Compound & Space group & System & Functional & Remark & Result \\
\hline
film of VB(001) on AgLaOS(102) & - & - & r2SCAN+rVV10 & this method failed a lab check: work of separation & separation work 1.96 J/m^2 \\
Co4InMn2Sn(11-20) surface & R-3m & - & r2SCAN & - & electron work function 4.54 eV \\
C2NbZr & I4_1/amd & H interstitial (H_i) & r2SCAN & - & change in total cell magnetisation on addition of one hydrogen atom 0.00 Bohr magnetons \\
BaSrAl4 & Imm2 & - & r2SCAN & - & ⟨V_Bader⟩(Ba) 27.9 Å^3; ⟨V_Bader⟩(Sr) 20.9 Å^3; ⟨V_Bader⟩(Al) 27.2 Å^3 \\